Simulation summary

Crystal  Space group  Method  Result  experiment
Sc<sub>5</sub>GeS<sub>4</sub>  No. 87  r2SCAN  mean atomic volume 18.4 Å^3/atom  -
AgV2(PO4)3  R-3c  r²SCAN+U  electron effective mass in the ab plane 20 m_0; electron mass parallel to the c-axis 31 m_0  -
layered LiVO<sub>2</sub>  -  r2SCAN  lattice constant a 2.892 Å; length of lattice vector c 14.563 Å  a = 2.841, c = 14.75 Å (layered)
C<sub>5</sub>H<sub>7</sub>N<sub>3</sub>OS  No. 2  r²SCAN+rVV10 shifted to the HSE06 gap  refractive index in the long-wavelength limit 1.78; clamped-ion dielectric permittivity ε(∞) 3.16; n(589 nm) 1.82; optical anisotropy Δn in the long-wavelength limit 0.441; optical anisotropy Δn (589 nm) 0.490; Abbe value 28  -